First-principles data

compound	space group	theory	remark	result
DyPdSb	P6$_{3}$mc	DFT-r2SCAN	-	Pd–Sb nearest-neighbor distance 2.76 Å; Dy–Pd nearest-neighbor distance 2.90 Å
AgCoS2	R-3m	r2SCAN + SOC	The undoped crystal's own electrons and holes change the coefficient by 10 μV/K or more up to 10¹⁹ per cm³ at 600 K and up to 10²⁰ at 900 K, and the second set's often at heavier doping and lower temperature too. Those values, of which some even have their sign reversed, hang on the gap, and on giving electrons and holes the same relaxation time. r2SCAN usually makes a gap too narrow. HSE06 gives these bands a gap of 1.23 eV	undoped conductivity σ along lattice vector a divided by scattering time τ at 300 K 6e-05 ×10¹⁸ per Ω m s; undoped conductivity σ along lattice vector a divided by scattering time τ at 600 K 0.051 ×10¹⁸ per Ω m s; undoped conductivity σ along lattice vector a divided by scattering time τ at 900 K 0.64 ×10¹⁸ per Ω m s; intrinsic electrical conductivity in the c direction divided by the relaxation time at 300 K 8.4e-05 ×10¹⁸ per Ω m s; intrinsic electrical conductivity in the c direction divided by the relaxation time at 600 K 0.066 ×10¹⁸ per Ω m s; intrinsic electrical conductivity in the c direction divided by the relaxation time at 900 K 0.77 ×10¹⁸ per Ω m s